r2SCAN predicts that Hf3Pt4Zn2 in No. 12 has a Fermi-level DOS projected onto Hf 5d orbitals (per eV per Hf atom) of 0.80, a Fermi-level DOS projected onto Pt 5d orbitals (per eV per Pt atom) of 0.21 and a Fermi-level DOS projected onto Zn 3d orbitals (per eV per Zn atom) of 0.008.

HSE06 gives Ru3CoAgAl4 in No. 42 (+2.4% biaxial strain in the (001) plane) a magnetization M of 0.33 μ_B/atom.

r2SCAN gives BaCd2O3 in No. 71 (remark: doubtful) a reciprocal of the direction-averaged inverse hole effective mass of 0.869 m0.

SevenNet-l3i5 (machine-learned potential) gives Ca2Au2PSb in No. 156 (at 3 GPa) a V/N of 22.3 Å³/atom.

r2SCAN+rVV10 predicts that C10H18O6Zn in No. 14 has a main component Vzz of the EFG tensor at Zn of 4.11 ×10²¹ V/m², a (Vxx − Vyy)/Vzz at the Zn site of 0.95, a magnitude of e²qQ/h at the Zn site of 12.1 MHz and a highest ν_NQR(Zn) of 3.23 MHz.

r2SCAN predicts that AgAsSe2 in No. 166 (remark: has imaginary modes) has a clamped-ion dielectric permittivity ε(∞) of 28.2, an optical refractive index of 5.31, a birefringence of 1.348, a sub-gap reflectivity R of 0.466, a clamped-ion polarisability of 18.4 Å³ per formula unit and a frequency of the highest polar LO mode of 212 cm⁻¹.

r2SCAN predicts that YBi2O4Br in No. 123 has a vibrational Helmholtz free energy at 50 K of 47 meV per atom, a vibrational Helmholtz free energy at 100 K of 44 meV per atom, a vibrational Helmholtz free energy at 200 K of 28 meV per atom, a vibrational Helmholtz free energy at 298 K of 4 meV per atom, a vibrational Helmholtz free energy at 600 K of -111 meV per atom and a vibrational Helmholtz free energy at 1000 K of -320 meV per atom.

r2SCAN gives Sn2SiGe5 in No. 8 (+1% biaxial strain in the (001) plane) a longest center-to-vertex distance in the Sn coordination polyhedron of 2.667 Å and an out-of-plane strain normal to (001) of -0.586 %.

PBEsol gives the (110) surface of Ir2PdGa3 in P4/mmm (4.1 Å film) a density of electronic states g(E) within roughly 0.2 eV on either side of the Fermi level of 0.877 states/eV per atom.

r2SCAN predicts that LaIr2In2 in No. 129 (face: (0 0 1)) has a contribution of {001} to the surface area of the equilibrium crystal shape (ECS) of 1.8 %.

PBEsol predicts that CrIr3 in P63/mmc (+0.75% uniaxial strain along [0001]) has a V/N of 13.4 Å³/atom.

r2SCAN with HSE06 band edges gives an Ag antisite on the Tb site in orthorhombic TbErAg2Se4 in Cmm2 (remark: 4f levels left out) an ε(0/1-) − Ev of 0.02 eV, an Ec − ε(0/1-) of 1.80 eV, an ε(1-/2-) − Ev of 0.10 eV and an Ec − ε(1-/2-) of 1.72 eV.